formula	space group	method	result
orthorhombic Ti$_3$Hf$_2$C$_2$N$_3$	Imm2	DFT (PBE)	volume of the conventional unit cell (Z = 2) 216.3 Å³; volume per atom 10.81 Å³
orthorhombic CsTlGeCl$_5$Br	Imm2	hybrid DFT (HSE06)	unit cell volume (Z = 2) 561.2 Å³
hexagonal TiPd$_6$Ge$_6$	P6/mmm	PET-OMat-S (machine-learned potential)	unit-cell volume (Z = 1) 216.8 Å³
rhombohedral GeBi$_2$As$_2$I$_2$	R$\bar{3}$m	rev-vdW-DF2	unit cell volume (hexagonal axes, Z = 3) 635.6 Å³